According to r²SCAN+U, Mn3O13P3 in P21/m, #11 has a volume of the conventional unit cell (38 atoms) of 451.8 Å³ and a volume per atom of 11.89 Å³.
According to SevenNet-l3i5 (machine-learned potential), SnPb2Si3C6 in P1, #1 has a volume of the conventional unit cell of 175.7 Å³ and a number of formula units Z of 1.
According to MS0, Cu4NbMg in F-43m, #216 has a volume of the conventional unit cell of 321.4 Å³, a number of atoms in the cell of 24 and a volume per atom of 13.39 Å³.
At the r²SCAN level, tetragonal pentavanadium trisilicide shows a volume of the conventional unit cell of 416.0 Å³ and a number of formula units Z of 4.
According to PET-MAD-S 1.6 (machine-learned potential), Ni3PtGeSi3 in Pm, #6 has a volume of the conventional unit cell of 104.8 Å³ and a number of formula units Z of 1.
According to r²SCAN+rVV10, Ni2Te3O8 in C2/c has a volume of the conventional unit cell of 715.0 Å³ and a number of atoms in the cell of 52.
At the r²SCAN level, Sc3Mg2Pd4 in P-3m1 shows a volume of the conventional unit cell (9 atoms) of 159.6 Å³.
According to r²SCAN, La4RhO7 in C2/m has a volume of the conventional unit cell (24 atoms) of 371.3 Å³.
At the MACE-MPA-0 (machine-learned potential) level, Mo2PbTl2O8 in R-3m, #166 shows a volume of the conventional unit cell (hexagonal axes) of 739.1 Å³ and a number of atoms in the cell of 39.
According to r²SCAN, TlSr2O3Br in P-6m2 has a volume of the conventional unit cell (7 atoms) of 144.7 Å³.
According to r²SCAN, hexagonal diamond Si in P63/mmc has a volume of the conventional unit cell of 80.66 Å³ and a number of atoms in the cell of 4.
At the Stillinger-Weber (force field) level, ordered Zn0.5Hg0.5Te in P-4m2, #115 shows a volume of the conventional unit cell (4 atoms) of 123.7 Å³ and a volume per atom of 30.92 Å³.
At the GGA-PBEsol level, TiRu2PbO6 in R3, #146 shows a volume of the conventional unit cell (hexagonal axes) of 344.4 Å³, a number of atoms in the cell of 30 and a volume per atom of 11.48 Å³.
At the vdW-DF2 level, TiNbCu2 in Pmmm shows a volume of the conventional unit cell of 62.77 Å³ and a number of formula units Z of 1.
According to r²SCAN+rVV10, Be3Zn4H4Te5 in P-4, #81 has a volume of the conventional unit cell of 329.6 Å³ and a number of atoms in the cell of 16.
According to r²SCAN-L, Ti6Ge2Si in P-62m, #189 has a volume of the conventional unit cell (9 atoms) of 144.6 Å³.